According to r2SCAN, Y2RhSn (P21/m) has a real relative permittivity (n² − k²) at 633 nm of -3.6 and an imaginary part of the relative permittivity at 633 nm of 17.

At the r2SCAN level, CuAu8Si2 (Immm) shows a real relative permittivity (n² − k²) at 633 nm of -14 and an imaginary part of the relative permittivity at 633 nm of 20.